When V₃MgO₉ in C2/c is calculated with r²SCAN (remark: the magnetic order is undecided), the total magnetic moment per formula unit is 1.00 μB.
We ran r²SCAN on Ga₂GeO₅ in C2/c and found that its total spin moment is 0.00 μB/formula unit.
We ran r²SCAN on PbRbO₂ in R3̄m and found that its net magnetic moment per f.u. is 0.26 Bohr magnetons.
We ran HSE06 on ZnMgS₂ in R3m and found that its magnetic moment per formula unit is 0.00 μB.
We ran r²SCAN on PuRbCsO₂Br₄ in Cm (remark: another spin order may be lower) and found that its magnetic moment is 2.00 μB/formula unit.
We ran r²SCAN on Ni₁₂Mn₃V in P4/mmm and found that its magnetic moment is 0.00 μB per formula unit.
We ran r²SCAN on K₁₆Si₇O₁₂ in P4̄3n and found that its total magnetic moment is 0.00 μB/formula unit.
When Ba2VO4 in Fmmm is calculated with PBEsol (remark: another spin order may be lower), the total spin moment per formula unit is 0.76 μB.
When BaCaSi2O6 in P4/mmm is calculated with r²SCAN, the magnetic moment is 0.00 μB per formula unit.
When IrRu₂Fe in Pnma is calculated with r²SCAN, the net moment per formula unit is 0.00 μB.
We ran r²SCAN on Ni₃Tl₂S₄ in Fmmm and found that its magnetic moment is 0.00 μB/formula unit.
We ran r2SCAN+rVV10 on Cd₃PI₂Cl in Pm and found that its total spin moment is 0.00 μB per formula unit.
We ran r²SCAN on InLi₃P₂ in I4̄2d and found that its total magnetic moment per formula unit is 0.00 μB.
We ran r²SCAN on IrRhSrO₆ in P3̄1c and found that its magnetic moment per formula unit is 0.00 μB.
When Al₃B₁₉N₁₆ in P3̄m1 is calculated with r²SCAN, the magnetic moment is 0.00 μB per formula unit.
We ran r²SCAN on Rh₆KSb₄ in P6̄m2 and found that its magnetic moment is 0.00 μB/formula unit.
We ran r2SCAN+U on KCoCl3 in Pnma and found that its magnetic moment is 0.00 μB per formula unit.
We ran r²SCAN on NiCo₅Ta₂Ti₂ in P4mm (remark: another spin order may be lower) and found that its magnetic moment is 5.59 μB/formula unit.
When ThSi₂As₄ in Cccm is calculated with r²SCAN, the total spin moment is 0.00 μB/formula unit.
When PdPS in Pbcn is calculated with r2SCAN+rVV10, the magnetic moment is 0.00 μB per formula unit.
We ran r2SCAN+U on VFeO₃ in R3c and found that its net moment per formula unit is 0.00 μB.
When Cs2TiS3 in Cmcm is calculated with r2SCAN+rVV10, the magnetic moment per formula unit is 0.00 μB.
When caesium arsenide (Cs₃As) in P6₃/mmc is calculated with r²SCAN, the magnetic moment per formula unit is 0.00 μB.
When UNi2P2 in I4/mmm is calculated with PBEsol+SOC (remark: other calculations of this phase find no net moment), the magnetic moment is 1.34 μB per formula unit.
When AlOsFe₂ in Pmmm is calculated with r²SCAN, the net magnetic moment per f.u. is 0.00 Bohr magnetons.
We ran LDA on dolerophanite (copper oxysulfate) (remark: in its own antiferromagnetic order) and found that its total magnetic moment is 0.00 μB/formula unit.
We ran HSE06 on TiCu₂CaO₄ in P2/c and found that its total magnetic moment is 0.00 μB/formula unit.
We ran r²SCAN on BePt₃Li₂ in P3̄m1 and found that its magnetic moment per formula unit is 0.00 μB.
When PdNi in R3̄m is calculated with LDA (VWN), the total magnetic moment is 0.97 μB per formula unit.
We ran r²SCAN on ReZnO₃ in R32 and found that its magnetic moment is 0.00 μB per formula unit.
When Ni3Pd in Fm-3m is calculated with LDA (remark: another spin order may be lower), the total magnetic moment is 1.87 μB per formula unit.
We ran r2SCAN+U on Hf₂Fe₂Ca₃SiO₁₂ in I4₁/acd and found that its magnetic moment per formula unit is 0.00 μB.